{"formula": "AgGa₂PTe₂", "sg": "#119", "xc": "DFT-LDA", "unit cell volume [Å³]": 310.5, "number of atoms in the cell": 12}
{"formula": "ScB₃N₄", "sg": "#44", "xc": "PBE+D3(BJ)", "unit cell volume [Å³]": 165.9, "number of atoms in the cell": 16}
{"formula": "LaMn₉Si₂", "sg": "#141", "xc": "GGA-PBE", "unit cell volume [Å³]": 626.4, "number of formula units Z": 4}
{"formula": "Ag₃Zn₂F₇", "sg": "#139", "xc": "GGA-PBEsol", "unit cell volume [Å³]": 316.9, "number of formula units Z": 2}
{"formula": "Hf₂RuCu", "sg": "#225", "xc": "r2SCAN meta-GGA", "unit cell volume (16 atoms) [Å³]": 270.2}
{"formula": "LiAu3", "sg": "I4/mmm", "xc": "PET-OMAD-S (machine-learned potential)", "unit cell volume (8 atoms) [Å³]": 127.3}
{"formula": "Li18ZnNi3Mn4(CO3)8F18", "sg": "P-1", "xc": "r2SCAN meta-GGA", "unit cell volume (Z = 1) [Å³]": 675.6, "volume per atom [Å³]": 8.890}
{"formula": "CaSc₂SnO₆", "sg": "#146", "xc": "GGA-PBEsol", "unit cell volume (hexagonal axes, 30 atoms) [Å³]": 369.6}
{"formula": "Y₄N₃F₃", "sg": "#10", "xc": "GGA-PBE", "unit cell volume [Å³]": 154.8, "number of atoms in the cell": 10}
{"formula": "Y₂O₃", "sg": "#167", "xc": "GGA-PBE", "unit cell volume (hexagonal axes) [Å³]": 440.2, "number of formula units Z": 6}
{"formula": "YAl₃N₄", "sg": "#12", "xc": "GGA-PBE", "unit cell volume [Å³]": 167.2, "number of atoms in the cell": 16}
{"formula": "InGa₅Te₃Se₃", "sg": "#8", "xc": "rVV10", "unit cell volume (Z = 2) [Å³]": 704.0}
{"formula": "SbOF", "sg": "#4", "xc": "PET-OMat-S+D3(BJ) (machine-learned potential)", "unit cell volume [Å³]": 93.15, "number of formula units Z": 2, "volume per atom [Å³]": 15.53}
{"formula": "ordered Cd₀.₂₅Zn₀.₇₅Te₀.₂₅S₀.₂₅Se₀.₅", "sg": "#38", "xc": "GGA-PBEsol", "unit cell volume [Å³]": 388.5, "number of atoms in the cell": 16}
{"formula": "Co₂Pt", "sg": "#164", "xc": "WC", "unit cell volume (Z = 1) [Å³]": 37.31, "volume per atom [Å³]": 12.44}
{"formula": "CuZnO₂", "sg": "#115", "xc": "optB88-vdW", "remark": "doubtful", "unit cell volume (Z = 1) [Å³]": 47.89}
{"formula": "Mg₃La₃TlGa₂", "sg": "#174", "xc": "GGA-PBE", "unit cell volume (Z = 1) [Å³]": 242.0}
{"formula": "Na2ZnS2", "sg": "Ibam", "xc": "DFT-LDA", "unit cell volume [Å³]": 394.6, "number of atoms in the cell": 20, "volume per atom [Å³]": 19.73}
{"formula": "Mg₂ZnO₃", "sg": "#164", "xc": "r2SCANh", "unit cell volume [Å³]": 56.16, "number of atoms in the cell": 6, "volume per atom [Å³]": 9.360}
{"formula": "CrFePtAu", "sg": "#25", "xc": "rSCAN", "unit cell volume [Å³]": 59.63, "number of atoms in the cell": 4}
{"formula": "Ta₈Mn₇In₅", "sg": "#115", "xc": "r2SCAN meta-GGA", "unit cell volume [Å³]": 340.8, "number of atoms in the cell": 20, "volume per atom [Å³]": 17.04}
{"formula": "Ti₃Ag", "sg": "#221", "xc": "GGA-PBE", "unit cell volume [Å³]": 68.60, "number of formula units Z": 1, "volume per atom [Å³]": 17.15}
{"formula": "ordered Sr₀.₇₅Ca₀.₂₅Sn₃", "sg": "#123", "xc": "r2SCAN meta-GGA", "unit cell volume [Å³]": 447.7, "number of atoms in the cell": 16}
{"formula": "Sr3Au4Al7", "sg": "C2/m", "xc": "r2SCAN meta-GGA", "unit cell volume (Z = 2) [Å³]": 587.2, "volume per atom [Å³]": 20.97}
{"formula": "Cu16Cd7GeSi8S32", "sg": "Cm", "xc": "HSE06 hybrid DFT", "unit cell volume [Å³]": 2499, "number of formula units Z": 2, "volume per atom [Å³]": 19.52}
{"formula": "AuZn₂Ag", "sg": "#123", "xc": "PBEsol+D3(BJ)", "unit cell volume [Å³]": 58.66, "number of atoms in the cell": 4}
{"formula": "Sr2Pd4Ga3Ge", "sg": "P-4m2", "xc": "r2SCAN meta-GGA", "unit cell volume (Z = 1) [Å³]": 199.0}
{"formula": "CuPd2Al4", "sg": "Cmmm", "xc": "r2SCAN meta-GGA", "unit cell volume (Z = 2) [Å³]": 210.7}
{"formula": "GaAlAsSb", "sg": "#10", "xc": "PET-OMAD-S (machine-learned potential)", "unit cell volume [Å³]": 210.9, "number of formula units Z": 2, "volume per atom [Å³]": 26.36}
{"formula": "Ba₂ZnSeO₆", "sg": "#225", "xc": "BEEF-vdW", "unit cell volume [Å³]": 532.5, "number of formula units Z": 4, "volume per atom [Å³]": 13.31}
{"formula": "Fe(SCN)₂", "sg": "#12", "xc": "r2SCAN+rVV10", "unit cell volume [Å³]": 229.7, "number of formula units Z": 2, "volume per atom [Å³]": 16.41}
{"formula": "In₂AlSb₃", "sg": "#119", "xc": "r2SCAN+rVV10", "unit cell volume [Å³]": 392.3, "number of formula units Z": 2}